Computed values

CaVO₂ (R3̄m), start: r²SCAN by spin-polarised G0W0@r2SCAN -> r²SCAN-based G₀W₀ offset of the lowest unoccupied d level above the conduction band edge 0.06 eV